PBEsol run on HfThCl8 (I-4m2) finished: volume of the unit cell = 487.7 Å³, number of atoms in the cell = 20
r²SCAN+SOC run on As2 Ba1 Cd1 Cu1 (I-4m2) finished: cell volume V (10 atoms) = 236.0 Å³
r2SCAN run on Ta6Nb2C5As4 (P2/m) finished: cell volume (Z = 2) = 471.6 Å³
r2SCAN run on Pd4 Pt3 V1 (Pmmn) finished: unit cell volume (16 atoms) = 236.5 Å³